Computed values

CaFe4(PO4)4 (space group P-1) by r²SCAN+U -> energy above hull 71 meV/atom, density 3.15 g/cm³